DFT results

NiAu3 (P4/nmm) | r²SCAN | unit cell volume: 126.5 Å³ | number of atoms in the cell: 8
Li3TeSe3Cl (No. 160) | r2SCAN+rVV10 | unit cell volume (hexagonal axes, 24 atoms): 606.5 Å³
SbScSe2Te (No. 160) | PBE+D3(BJ) | unit cell volume (hexagonal axes): 393.3 Å³ | number of formula units Z: 3
Ag3AuCd2O8 (P-1) | r²SCAN | unit cell volume (14 atoms): 175.2 Å³
Mn2AlSi (No. 123) | GGA-PBEsol | unit cell volume (Z = 1): 46.09 Å³
CdPa2O6 (No. 71) | r2SCAN+U | unit cell volume: 233.3 Å³ | number of atoms in the cell: 18 | volume per atom: 12.96 Å³
BaZnF4 (No. 88) | r²SCAN | unit cell volume (Z = 4): 399.1 Å³
CuCd2ScTe4 (No. 42) | HSE | unit cell volume: 1056 Å³ | number of formula units Z: 4
Mg3TaIr4 (P4/mmm) | GGA-PBEsol | unit cell volume (8 atoms): 118.9 Å³
Sr2FeSnO6 (No. 123) | r2SCAN+U | unit cell volume: 124.6 Å³ | number of formula units Z: 1 | volume per atom: 12.46 Å³
Nb4GeC2Sb (No. 187) | OFR2 | unit cell volume (8 atoms): 119.6 Å³ | volume per atom: 14.95 Å³
KMnCr2O8 (No. 2) | r2SCAN+U | unit cell volume: 178.8 Å³ | number of atoms in the cell: 12 | volume per atom: 14.90 Å³